DFT results

Crystal & Space group & Case & expt. & Theory & Remark & Surface energy [J/m2] \\
\hline
wurtzite InAs & - & (10$\bar{1}$3) surface plane & InAs (F-43m): surface energy = 0.43 J/m² (single crystal, (110) face, indentation) & r2SCAN+rVV10 & - & 0.76 \\
Nb3Sb2Te5 & I-43m & (110) surface & - & r2SCAN+rVV10 & may be polar & 1.09 \\
ZnSiAs$_2$ & P$\bar{4}$m2 & (2 1 0) surface plane & - & r2SCAN meta-GGA & - & 0.77 \\
ZrNb$_2$Fe$_5$ & R3m & (11$\bar{2}$3) surface plane & - & r2SCAN meta-GGA & - & 2.60 \\
Sc$_2$NiSi$_2$ & C2/m & (0 1 0) surface plane, Sc$_2$NiSi$_2$ termination above Sc$_2$NiSi$_2$ & - & r2SCAN meta-GGA & - & 2.01 \\
ordered Ba$_{0.25}$Sr$_{0.75}$Ag & Pm & (0 1 2) surface plane & - & r2SCAN meta-GGA & - & 0.51 \\
Ce$_2$CoSi$_3$ & P6/mmm & (20$\bar{2}$1) surface plane, CoSi$_3$ termination above 4 Ce & - & r2SCAN meta-GGA & - & 1.15 \\
β-MoO$_3$ & - & (0 1 0) surface plane, O termination above a half layer of O and Mo & - & r2SCAN meta-GGA & - & 0.39 \\
Na$_6$Zn(SO$_4$)$_4$·2H$_2$O & P$\bar{1}$ & (0 1 $\bar{1}$) surface plane & - & r2SCAN+rVV10 & - & 0.33 \\
half-Heusler MnNiSb & F-43m & (110) surface, ending in MnNiSb over MnNiSb & - & r2SCAN meta-GGA & - & 1.31 \\
Gd$_2$CuO$_4$ & I4/mmm & (1 0 1) surface plane & - & r2SCAN meta-GGA & - & 1.20 \\
Zr$_6$FeGa$_2$ & P$\bar{6}$2m & (10$\bar{1}$0) surface plane & - & r2SCAN meta-GGA & - & 1.73 \\